DFT-PBEsol predicts that Mg₂As₂O₇ (P1̄, No. 2) has a median energy of the optical transitions of 9.618 eV.